Calculated properties

r2SCAN run on tetragonal Ba5SrLa2In8 (I4/mmm, tetragonal) finished: unit-cell volume = 1153 Å³, number of formula units Z = 2, volume per atom = 36.04 Å³
LDA run on tetragonal MgYZn2Ga (I-4m2, tetragonal) finished: unit-cell volume = 180.7 Å³, number of atoms in the cell = 10, volume per atom = 18.07 Å³
r2SCAN+rVV10 run on monoclinic hafnium oxynitrate (C2/c, monoclinic) finished: unit-cell volume = 474.4 Å³, number of formula units Z = 4
SOGGA run on monoclinic Si5Se5S (Cm, monoclinic) finished: unit-cell volume = 419.6 Å³, number of formula units Z = 2
MACE-MPA-0 (machine-learned potential) run on orthorhombic Sc3AlN4 (Cmmm, orthorhombic) finished: unit-cell volume = 172.4 Å³, number of atoms in the cell = 16
r2SCAN run on rhombohedral Rb3Ba (R-3m, rhombohedral) finished: unit-cell volume (hexagonal axes) = 1022 Å³, number of atoms in the cell = 12, volume per atom = 85.16 Å³
SG4 run on Sr2CoGe (R3m) finished: unit-cell volume (hexagonal axes) = 359.9 Å³, number of formula units Z = 3
r2SCAN+D3(BJ)-ATM run on orthorhombic CdZr3S (Cmcm, orthorhombic) finished: unit-cell volume (Z = 4) = 415.3 Å³
AM05 run on CsCl-type RhMn finished: unit-cell volume (Z = 1) = 26.46 Å³, volume per atom = 13.23 Å³
r2SCAN run on rhombohedral In2Al2PSb3 (R3m, rhombohedral) finished: unit-cell volume (hexagonal axes) = 715.2 Å³, number of formula units Z = 3
PBEsol run on tetragonal Sc4ZrN4 (I4/m, tetragonal) finished: unit-cell volume = 227.5 Å³, number of atoms in the cell = 18
r2SCAN+rVV10 run on rhombohedral manganese tribromide (R-3c, rhombohedral) finished: unit-cell volume (hexagonal axes) = 612.5 Å³, number of atoms in the cell = 24
MS-B86bl run on double perovskite Cs2AgAsCl6 finished: unit-cell volume = 1219 Å³, number of formula units Z = 4
PBE run on LiMgPt4 (P-6) finished: unit-cell volume = 91.36 Å³, number of atoms in the cell = 6
rigid-ion Morse (force field) run on monoclinic Ba3SrMg2Si4O14 (Cm, monoclinic) finished: unit-cell volume = 740.2 Å³, number of formula units Z = 2
r2SCAN+D3(BJ)-ATM run on trigonal NbTi3CN3 (P3m1, trigonal) finished: unit-cell volume = 81.66 Å³, number of formula units Z = 1
RPBE run on cubic vanadium monoxide finished: unit-cell volume = 79.44 Å³, number of formula units Z = 4
r2SCAN run on rhombohedral NiGaV3Se8 (R3m, rhombohedral) finished: unit-cell volume (hexagonal axes) = 810.0 Å³, number of formula units Z = 3
CHGNet 0.3.0 (machine-learned potential) run on TaGa2O4 (Imma) (remark: doubtful: it relaxed to a cell whose proportions differ from the given one's by over 8%) finished: unit-cell volume = 455.3 Å³, number of atoms in the cell = 28
LDA run on zinc-blende cadmium selenide finished: unit-cell volume (Z = 4) = 218.7 Å³
rVV10 run on orthorhombic NbNiTe5 (Cmcm, orthorhombic) finished: unit-cell volume = 773.8 Å³, number of atoms in the cell = 28, volume per atom = 27.63 Å³
AM05 run on monoclinic Li2SiSe3 (Cc, monoclinic) finished: unit-cell volume (Z = 4) = 559.5 Å³
r2SCAN+rVV10 run on hexagonal IrCo6Pt (P-6m2, hexagonal) finished: unit-cell volume (Z = 1) = 94.12 Å³
LAK run on Ta2As (P-62m) finished: unit-cell volume = 154.8 Å³, number of atoms in the cell = 9